Y4Zr [I4/m] was studied in rev-vdW-DF2, where its volume equals 29.0 Å³/atom.
Within r2SCAN with HSE06 band edges, Sb on Al's site in SrAl2Sb2O7 [R32] (in the growth that favours it most) (remark: further charges may be stable) is found to have a formation energy with Fermi level at valence band top (charge +2) of -1.24 eV, a formation energy with Fermi level at valence band top (charge +1) of -0.24 eV and a formation energy with Fermi level at valence band top (charge 0) of 1.20 eV.
The Cu 2p core level of kusachiite (Bi2CuO4) (reference: copper, in space group 225) was studied in r2SCAN meta-GGA (remark: Divalent Cu's line probably comes out about 2 eV too low, so even the shift's sign may be wrong), where its initial state part of the shift equals -0.04 eV.
Within r2SCAN meta-GGA, Y2Ag2Sn [P2/m] is found to have a density of states within about 0.4 eV of the Fermi level of 0.631 states/eV per atom and a highest zone-centre vibration of the computed cell of 180.7 cm⁻¹.
Within r2SCAN meta-GGA, Pr2HfS5 [Pnma] is found to have a field gradient Vzz (Hf) of -12.2 ×10²¹ V/m², a field gradient's asymmetry (Hf) of 0.92, a quadrupole coupling size (Hf) of 994 MHz and a highest NQR line (Hf) of 194 MHz.
Within r2SCAN meta-GGA, Ni5AsSe2 [I4/mmm] (remark: the magnetic order is undecided) is found to have a largest atomic moment of 0.14 μB, a magnetisation of 0.06 T, a size of the spin polarisation at Fermi level of 29 % and a lead of parallel spins over the best other order of 0.0 meV per magnetic atom.
Within rVV10, TaMoS3Te [P3m1] (remark: without LO-TO splitting) is found to have a top optical phonon of 414 cm-1.
BaSrO4 [Cmmm] was studied in BEEF-vdW, where its lowest optical phonon at the zone centre (negative if imaginary) equals -129.8 cm⁻¹.
Mn2Bi3 [R-3c] was studied in r2SCAN meta-GGA, where its elastic constant (C11) equals 64.7 GPa, its elastic constant (C12) equals 34.5 GPa, its elastic constant (C13) equals 43.4 GPa, its elastic constant (C33) equals 70.5 GPa and its elastic constant (C44) equals 17.8 GPa.
Within r2SCAN meta-GGA, Co2C [Pnnm] is found to have a lowest optical phonon at the zone centre (negative if imaginary) of 137.9 cm⁻¹.
MgZrCu [P-62m] was studied in r2SCAN meta-GGA, where its unscreened plasma energy of free electrons equals 2.50 eV, its least unscreened plasma energy over polarisations equals 2.03 eV, its lowest plasmon equals 13.92 eV, its plasmonic quality −ε1/ε2 at 633 nm equals 0.51, its sunlight absorbed by an opaque piece equals 38 % and its daylight through a 10 nm film equals 28 %.
ErCrO4 [I4122] was studied in r2SCAN+U, where its elastic constant (C11) equals 248 GPa, its elastic constant (C12) equals 70.2 GPa, its elastic constant (C13) equals 96.1 GPa, its elastic constant (C33) equals 334 GPa, its elastic constant (C44) equals 54.3 GPa and its elastic constant (C66) equals 19.9 GPa.